DFT results

monoclinic Y2PtSe5 [P21/m] by r2SCAN+rVV10 -> net spin moment 0.00 μB/atom
PtS-type PtO by r2SCAN -> net spin moment 0.00 μB/atom
Zn7Ru(O2)8 [R-3] by r2SCAN -> net spin moment 0.00 μB/atom
Li2SrBr4 [P4122] by HSEsol -> net spin moment 0.00 μB/atom